Computed values

HSE06 hybrid DFT gives a Si vacancy defect in CaSrSi in Pnma (remark: further charges may be stable) a charge-state transition level (2+/+) referenced to the VBM of 0.78 eV and a charge-state transition level (2+/+) under the CBM of 0.07 eV.

r2SCAN with HSE06 band edges gives substitutional In on the Cd site in ZnCd₂O₃ in Imm2 (remark: further charges may be stable; Its formation energy is below zero at every Fermi level, so either the crystal takes up this defect in bulk, or a competing phase that would limit it isn't listed) a charge-state transition level (+/0) referenced to the VBM of 1.25 eV and a charge-state transition level (+/0) under the CBM of 0.01 eV.

DD-RSH-CAM gives Ni on Li's site in Li7TaO6 in R3 (site 9b at 0.02 0.73 0.56) (remark: further charges may be stable) a charge-state transition level (3+/2+) referenced to the VBM of 0.71 eV, a charge-state transition level (3+/2+) under the CBM of 7.47 eV, a charge-state transition level (2+/+) referenced to the VBM of 1.05 eV, a charge-state transition level (2+/+) under the CBM of 7.13 eV, a charge-state transition level (+/0) referenced to the VBM of 5.98 eV and a charge-state transition level (+/0) under the CBM of 2.20 eV.

r2SCAN with HSE06 band edges gives Ag at an interstitial site in ferroelectric orthorhombic HfO₂ (remark: further charges may be stable) a charge-state transition level (3+/2+) referenced to the VBM of 0.87 eV, a charge-state transition level (3+/2+) under the CBM of 5.21 eV, a charge-state transition level (2+/+) referenced to the VBM of 1.38 eV, a charge-state transition level (2+/+) under the CBM of 4.71 eV, a charge-state transition level (+/-) referenced to the VBM of 4.33 eV and a charge-state transition level (+/-) under the CBM of 1.76 eV.